Calculated properties

- PtGa (space group Pm-3m, No. 221): DFT (PBEsol) unit-cell volume 29.40 Å³, number of atoms in the cell 2, volume per atom 14.70 Å³
- SrCF (space group C2/m, No. 12): HSE06 hybrid DFT unit-cell volume (12 atoms) 214.3 Å³
- Ti5NbMn6 (space group Immm, No. 71): r2SCAN meta-GGA unit-cell volume 329.5 Å³, number of atoms in the cell 24
- MgV4O8 (space group F-43m, No. 216): MACE-MPA-0 (machine-learned potential) unit-cell volume 622.3 Å³, number of formula units Z 4
- CuGeF6 (space group P-1, No. 2): r2SCAN meta-GGA unit-cell volume 93.48 Å³, number of atoms in the cell 8
- SiGeO4 (space group P63mc, No. 186): MACE-MPA-0+D3(BJ) (machine-learned potential) unit-cell volume 228.9 Å³, number of formula units Z 2
- NbPt2Ti3 (space group Pmc21, No. 26): DFT-LDA unit-cell volume (Z = 2) 187.2 Å³, volume per atom 15.60 Å³
- RbNa2HoBr6 (space group C2, No. 5): r²SCAN+rVV10 unit-cell volume 722.2 Å³, number of formula units Z 2
- K2BaHfW2O9 (space group P3m1, No. 156): r2SCAN meta-GGA unit-cell volume (Z = 1) 194.4 Å³
- chalcopyrite AgInS2 (space group I-42d): r²SCAN+D3 unit-cell volume 387.5 Å³, number of atoms in the cell 16, volume per atom 24.22 Å³
- MgIrO4 (space group P21/c, No. 14): r2SCAN meta-GGA unit-cell volume 129.5 Å³, number of atoms in the cell 12, volume per atom 10.79 Å³
- BaZrF6 (barium hexafluorozirconate) (space group Cmcm, No. 63): DFT (PBE) unit-cell volume (Z = 4) 899.8 Å³, volume per atom 28.12 Å³
- Ti2CoCu (space group P4/mmm, No. 123): EAM (force field) unit-cell volume 57.71 Å³, number of formula units Z 1
- Rb2CdCl2Br2 (space group I4/mmm, No. 139): HSE06 hybrid DFT unit-cell volume (Z = 2) 477.9 Å³, volume per atom 34.14 Å³
- La2ZnO4 (space group I4/mmm, No. 139): r²SCAN+rVV10 unit-cell volume 191.8 Å³, number of atoms in the cell 14, volume per atom 13.70 Å³
- KBaP (space group F-43m, No. 216): r²SCAN+D3(BJ) unit-cell volume (12 atoms) 436.7 Å³
- GaSb (gallium antimonide): PET-MAD-S 1.6 (machine-learned potential) unit-cell volume 231.2 Å³, number of atoms in the cell 8
- Zr8AlIn (space group P4/m, No. 83): HSE06 hybrid DFT unit-cell volume (10 atoms) 222.6 Å³, volume per atom 22.26 Å³
- NaBVO4 (space group I-4, No. 82): r2SCAN meta-GGA unit-cell volume (Z = 2) 170.0 Å³
- HfAuGa (space group F-43m): r2SCAN meta-GGA unit-cell volume (Z = 4) 241.2 Å³
- zinc-blende SiGe (space group F-43m): DFT (PBEsol) unit-cell volume 170.0 Å³, number of formula units Z 4
- In2SnGeGa2S6 (space group Amm2): HSE06 hybrid DFT unit-cell volume 504.0 Å³, number of formula units Z 2
- ScInGaTiO6 (space group R3, No. 146): r²SCAN+rVV10 unit-cell volume (hexagonal axes) 333.4 Å³, number of atoms in the cell 30, volume per atom 11.11 Å³
- TaWMo2N4 (space group P3m1): PET-MAD-S 1.6 (machine-learned potential) unit-cell volume 97.47 Å³, number of formula units Z 1
- TaAl3 (tantalum trialuminide) (space group Imm2, No. 44): DFT (PBE) unit-cell volume 131.3 Å³, number of formula units Z 2, volume per atom 16.42 Å³
- Ti3VIn2 (space group Amm2, No. 38): PET-OMat-S (machine-learned potential) unit-cell volume (Z = 2) 217.6 Å³
- Ti5Mo4 (space group P-3m1, No. 164): r2SCAN meta-GGA unit-cell volume (9 atoms) 144.7 Å³
- Li2GeP2 (space group I-42d, No. 122): HSE06 hybrid DFT unit-cell volume (Z = 4) 367.8 Å³
- Sc2ZrTi2N6 (space group Cmcm, No. 63): r2SCAN meta-GGA unit-cell volume (44 atoms) 473.9 Å³
- MgAl5 (space group P2/m, No. 10): DFT (PBE) unit-cell volume 104.5 Å³, number of atoms in the cell 6
- Hf2TaIr (space group P4/mmm, No. 123): DFT (PBEsol) unit-cell volume (Z = 1) 72.47 Å³, volume per atom 18.12 Å³
- HfZr7N8O4 (space group Imm2, No. 44): r2SCAN meta-GGA unit-cell volume (40 atoms) 709.3 Å³